DFT results

Within r2SCAN meta-GGA, cubic Cs2RbGdF6 in Fm-3m, cubic is found to have a mean atomic volume of 23.1 Å3/atom.
Within PET-OMAD-S (machine-learned potential), tetragonal B4CO4 in I-4, tetragonal (at p = 10 GPa) is found to have a mean atomic volume of 6.4 Å3/atom.
the AlSb0.5625As0.4375/Ga0.625In0.375As heterojunction, coherently strained to (001)-oriented InP was studied in HSE06 with spin–orbit coupling, where its CBO (Ga0.625In0.375As relative to AlSb0.5625As0.4375) equals -0.858 eV, its VBO (AlSb0.5625As0.4375 relative to Ga0.625In0.375As) equals -0.020 eV, its computed energy gap of AlSb0.5625As0.4375 equals 1.480 eV and its computed energy gap of Ga0.625In0.375As equals 0.602 eV.
Nd3MnBi5 in P63/mcm was studied in r2SCAN+rVV10, where its density of states at the Fermi level equals 0.37 per eV per atom.
A Ni atom occupying a B lattice site (Ni_B) in h-BN in P6_3/mmc, hexagonal was studied in HSE06 hybrid DFT, where its zero-phonon line (ZPL) for electron capture at q = 0 equals 3.06 eV, its structural relaxation energy after a defect of charge 0 captures an electron equals 0.41 eV, its average phonon energy ⟨ħω⟩ for electron trapping at a defect of charge 0 equals 127 meV, its classical CC-diagram barrier to nonradiative electron trapping by a defect of charge 0 equals 4.31 eV, its emission peak energy for radiative electron capture in charge state 0 equals 2.66 eV and its emission bandwidth at 300 K for electron capture by a center of charge 0 equals 0.54 eV.
Within r2SCAN meta-GGA, hexagonal MgNbB4 in P6/mmm, hexagonal is found to have an imaginary dielectric function ε2 (interband only) at 0.5 eV of 1.0, an imaginary dielectric function ε2 (interband only) at 0.75 eV of 3.9, an imaginary dielectric function ε2 (interband only) at 1 eV of 12, an imaginary dielectric function ε2 (interband only) at 1.25 eV of 14, an imaginary dielectric function ε2 (interband only) at 1.5 eV of 15 and an imaginary dielectric function ε2 (interband only) at 2 eV of 17.
Within r2SCAN+U, cubic Ba4Bi3FeO12 in Im-3m, cubic is found to have a bare conduction-electron plasma energy Ep of 2.34 eV, a solar absorptance αs (opaque) of 78 %, a daylight transmission at 10 nm thickness of 68 % and a ⟨ε2^inter⟩ (800–2500 nm) of 2.6.
YSn in Pnma was studied in r2SCAN meta-GGA, where its electric field gradient Vzz at Y equals 1.22 ×10²¹ V/m², its asymmetry parameter of the electric field gradient at Y equals 0.65, its electric field gradient Vzz at Sn equals -13.9 ×10²¹ V/m² and its asymmetry parameter of the electric field gradient at Sn equals 0.15.
monoclinic YCrF6 in C2/m, monoclinic was studied in r2SCAN+U+rVV10, where its in-plane mh* equals 10 mₑ, its mdh* equals 17 mₑ, its hole effective density of states (Nv) at 300 K equals 1.8e+21 cm^-3, its energy separation to the next valence band of the same spin equals 0.00 eV and its separation of the valence-band edges of the two spin channels equals 2.01 eV.
Within r2SCAN with spin–orbit coupling, tetragonal MnCoIr2 in I-4m2, tetragonal is found to have a Mn orbital moment for magnetization along the b axis of 0.055 μ_B, a Co orbital moment for magnetization along the b axis of 0.050 μ_B, an orbital magnetic moment of manganese with spins along c of 0.068 μ_B and an orbital magnetic moment of cobalt with spins along c of 0.053 μ_B.
Within r2SCAN+rVV10 with HSE06 band edges, Si2N2O(110) deposited on TeO3(01-12) is found to have a VBO (Si2N2O relative to TeO3) of 0.58 eV and a CBO (Si2N2O relative to TeO3) of 4.08 eV.
Within r2SCAN meta-GGA, tetragonal MnNiRuZn in P4mm, tetragonal is found to have a logarithmic volume derivative of the magnetic moment of 1.12 and a bulk modulus of 176 GPa.
Within HSE06 hybrid DFT, Ge2ON2 in Cmc21 is found to have a computed band gap of 4.12 eV.
hexagonal K3Nb3Si2O13 in P-62c, hexagonal was studied in r2SCAN meta-GGA, where its average atomic basin volume of potassium from Bader analysis equals 18.2 Å^3, its average atomic basin volume of niobium from Bader analysis equals 8.9 Å^3, its average atomic basin volume of silicon from Bader analysis equals 2.7 Å^3 and its average atomic basin volume of oxygen from Bader analysis equals 15.0 Å^3.
Within RPBE, the tetragonal Ba4Sb2Te(100) surface in I-42d, tetragonal (remark: on (100), next to Ba and Sb) is found to have an activation barrier Ea for dissociating gaseous N2 on the surface, calculated with the RPBE functional of 3.45 eV, a dissociation barrier of adsorbed N2 (RPBE) of 3.55 eV, an ETS for N2 dissociation in RPBE of 3.45 eV and a RPBE energy of N2 fragments coadsorbed on neighboring sites of 1.94 eV.
monoclinic SrBiO2(NO3) in Cm, monoclinic was studied in r2SCAN meta-GGA, where its electron occupation of the 6s subshell per bismuth atom equals 1.6, its normalized first moment of the occupied Bi 6s projected density of states about the VBM equals -8.19 eV, its electron occupation of the 6p subshell per bismuth atom equals 1.5, its normalized first moment of the occupied Bi 6p projected density of states about the VBM equals -2.88 eV, its electron occupation of the 2p subshell per nitrogen atom equals 1.8 and its normalized first moment of the occupied N 2p projected density of states about the VBM equals -9.16 eV.
Within r2SCAN+rVV10, triclinic C22H28N6O8Zn in P-1, triclinic is found to have a K/G of 2.86, a compressional wave velocity of 4.48 km/s, a transverse speed of sound of 2.19 km/s, an average speed of sound of 2.46 km/s, a T_Debye of 359 K and a theoretical minimum κL of 1.2 W m-1 K-1.
tetragonal Ba2Zn2AsSbF2 in P4mm, tetragonal (-0.5% uniaxial strain parallel to [100]) was studied in PBE0-1/3, where its computed band gap equals 1.69 eV.
Within r2SCAN+U, ZnNiGeO4 in P4122 (at 300 K) is found to have an upper cut-off frequency enclosing 50% of the integrated spectral thermal conductivity κ(ω) for 100 nm grains of 93 cm^-1 and an upper cut-off frequency enclosing 90% of the integrated spectral thermal conductivity κ(ω) for 100 nm grains of 210 cm^-1.
MgPbP2 in I-42d was studied in rSCAN, where its hole effective mass (harmonic mean over directions) equals 0.211 mₑ.
Within HSE06 hybrid DFT, HfAg2Zn in Fm-3m is found to have a B0 of 117 GPa.
Within r2SCAN meta-GGA, Ti substituting for Sc in Sc4AlN5 in I4/m (1 in 12) is found to have a length of lattice vector a of 6.953 Å, a length of lattice vector c of 4.436 Å, a mean dopant–neighbour distance over the 6 closest atoms of 2.146 Å and a change in cell volume per atom of -1.534 %.
Within r2SCAN+rVV10, tetragonal LaZnSbO in P4/nmm, tetragonal is found to have a particle elongation (Gibbs–Wulff construction) of 1, a Wulff shape flatness of 1.217, a weighted surface energy γ̄ (Wulff shape) of 0.73 J/m², an E_form (5 nm NP) of -1.830 eV/atom and a sphericity of the Wulff shape of 0.87.
Within HSE06 hybrid DFT, triclinic NaIBr3 in P-1, triclinic is found to have a computed band gap of 2.57 eV.
Within r2SCAN+rVV10, the monoclinic Pr2Er3Se6(10-1) surface in C2/m, monoclinic is found to have a WF of 2.89 eV.
rhombohedral Ba2Sr2MnFeTaWO12 in R3, rhombohedral was studied in HSE06 hybrid DFT, where its computed min. direct gap equals 2.17 eV.
L12 ScAl3 (spin-orbit: if heavy) was studied in isotropic Eliashberg theory in r2SCAN, where its isotropic Eliashberg Tc (r2SCAN, SOC-corrected where applicable) equals 0.0 K.
monoclinic MnPdTe4 in C2/m, monoclinic was studied in r2SCAN+rVV10, where its average atomic basin volume of manganese from Bader analysis equals 12.6 Å^3, its average atomic basin volume of palladium from Bader analysis equals 18.1 Å^3 and its average atomic basin volume of tellurium from Bader analysis equals 30.4 Å^3.
Within r2SCAN meta-GGA, monoclinic RuP in P2_1/c, monoclinic is found to have a B0 of 221 GPa.
La4MgSn12 in Im-3m was studied in r2SCAN meta-GGA, where its imaginary dielectric function ε2 (interband only) at 0.5 eV equals 208, its imaginary dielectric function ε2 (interband only) at 0.75 eV equals 86, its imaginary dielectric function ε2 (interband only) at 1 eV equals 50, its imaginary dielectric function ε2 (interband only) at 1.25 eV equals 40, its imaginary dielectric function ε2 (interband only) at 1.5 eV equals 28 and its imaginary dielectric function ε2 (interband only) at 2 eV equals 21.
Within r2SCAN meta-GGA, tetragonal Sc5BS4 in I4/m, tetragonal is found to have a formation energy from the elements of -1.87 eV/atom.
Within r2SCAN with HSE06 band edges, a FeB4 contact to In2AsP(001) (remark: this method failed its lab check) is found to have an n-SBH of 0.07 eV and a p-SBH of 0.68 eV.